DFT results

1. KMgCuSe2 in P2/c, at 2 GPa: PBEsol (remark: without LO-TO splitting) highest optical phonon frequency at Γ 362 1/cm
2. monoclinic Y₂BiH₃ in C2/m: r2SCAN principal EFG component Vzz at the Bi site 11.7 ×10²¹ V/m², bismuth electric field gradient (EFG) asymmetry parameter 0.33, size of the Bi NMR quadrupolar coupling CQ 119 MHz, Bi NQR frequency ν_NQR (highest line) 19.7 MHz
3. Zr2TiCu in P4/mmm: PBEsol lowest zone-center optical phonon frequency (negative if imaginary) 115.6 1/cm, phonon contribution to the basal-plane electrical resistivity at 300 K 31.99 μΩ-cm, phonon-limited resistivity along the c axis at 300 K 66.22 μΩ-cm, total EPC strength λ 0.471, electron mean free path λ (300 K) 3.896 nm
4. orthorhombic InGa₂AlAs₄ in Pmm2, +2.4% (100) biaxial strain: HSE06 cell volume per atom 25.1 Å3/atom
5. CsK3Tl2Br6 in C2/m: r2SCAN+rVV10 principal EFG component Vzz at the Cs site 2.83 ×10²¹ V/m², cesium electric field gradient (EFG) asymmetry parameter 0.94, size of the Cs NMR quadrupolar coupling CQ 0.234 MHz, Cs NQR frequency ν_NQR (highest line) 0.045 MHz, principal EFG component Vzz at the Tl site -1.73 ×10²¹ V/m², thallium electric field gradient (EFG) asymmetry parameter 0.22
6. monoclinic Rb₂NaLiCa₄I₁₂ in P2₁/c: HSE06 calculated electronic band gap 4.91 eV
7. BaSrNF in R3m, holes: HSE06 + SOC (remark: The holes are so heavy that they may hop rather than move in bands, which the calculation assumes) absolute Seebeck coefficient S(T = 600 K) at doping level N = 1e+18 cm⁻³ 889 μV/K, absolute Seebeck coefficient S(T = 600 K) at doping level N = 1e+19 cm⁻³ 691 μV/K, absolute Seebeck coefficient S(T = 600 K) at doping level N = 1e+20 cm⁻³ 492 μV/K, absolute Seebeck coefficient S(T = 600 K) at doping level N = 1e+21 cm⁻³ 293 μV/K
8. tetragonal CeMnIrSi₂ in I4̄m2: r2SCAN cell volume per atom 17.1 Å3/atom
9. Ga10Al6PSe13S2 in P3m1, far pair: rVV10 pair association energy (negative favors association) -0.207 eV
10. orthorhombic AgInBi in Immm: r2SCAN+rVV10 density 9.79 g/cm³
11. cubic Li₁₃P₄N₁₀Br₃ in Fm3̄m, (111) surface plane: r2SCAN surface energy per unit area 0.77 J/m^2
12. tetragonal ordered Zr₁.₅Ti₀.₅Cu in P4mm: r2SCAN Re εr at 633 nm wavelength -1.2, ε2 at 633 nm 24
13. LiErP4O12 in C2/c: r2SCAN mean Li Bader volume 3.1 Å3, mean Er Bader volume 12.4 Å3, mean P Bader volume 2.8 Å3, mean O Bader volume 15.7 Å3
14. rhombohedral In₃Te₄ in R3̄m: r2SCAN+rVV10 per-axis rms displacement of In atoms from equilibrium at 0 K 0.046 Å, per-axis rms displacement of Te atoms from equilibrium at 0 K 0.043 Å
15. cubic MgAuCuGa in F4̄3m: MACE-MPA-0 (machine-learned potential) lowest zone-center optical phonon frequency (negative if imaginary) 74.87 1/cm
16. CsRbOs2O8 in C2/m: HSE06 highest Os on-site moment magnitude within atom-centered spheres 0.33 μ_B, highest O on-site moment magnitude within atom-centered spheres 0.10 μ_B